Co16Al14SiB (Cm) was studied in r2SCAN, where its volume of the unit cell equals 708.5 Å³ and its number of formula units Z equals 2.
Within MACE-MPA-0 (machine-learned potential), cubic perovskite BiAlO3 is found to have a unit cell volume (Z = 1) of 55.16 Å³.
Within PBEsol, rock-salt CsCl (Fm-3m) is found to have a unit cell volume of 327.7 Å³ and a number of atoms in the cell of 8.
Within r²SCAN+rVV10, rhombohedral TaS2 (R-3m) is found to have a unit cell volume (hexagonal axes, Z = 3) of 178.9 Å³ and a volume per atom of 19.88 Å³.
orthorhombic KPrCdTe3 (Cmcm) was studied in r²SCAN+rVV10, where its unit cell volume (Z = 4) equals 849.6 Å³ and its volume per atom equals 35.40 Å³.
LiCaGaF6 (P-31c) was studied in r2SCAN, where its unit cell volume equals 217.1 Å³ and its number of atoms in the cell equals 18.
hexagonal RbLu2F7 (P6_3/m) was studied in r2SCAN, where its volume of the unit cell (20 atoms) equals 329.2 Å³ and its volume per atom equals 16.46 Å³.
Within HSE06, cubic CsK2As (Fm-3m) is found to have a unit cell volume (16 atoms) of 577.8 Å³.
rhombohedral Mo31SbO48 (R3) was studied in r²SCAN+U, where its unit-cell volume (hexagonal axes) equals 2914 Å³, its number of formula units Z equals 3 and its volume per atom equals 12.14 Å³.
Within LDA, rhombohedral BaPbF4 (R-3m) is found to have a cell volume V (hexagonal axes, 18 atoms) of 314.4 Å³ and a volume per atom of 17.47 Å³.
monoclinic Cs5F4Cl (C2/m) was studied in PET-MAD-S 1.6 (machine-learned potential), where its unit cell volume (Z = 2) equals 597.8 Å³.
Within r2SCAN, monoclinic Sr3Sc2N4 (C2/c) is found to have a unit cell volume of 633.6 Å³, a number of atoms in the cell of 36 and a volume per atom of 17.60 Å³.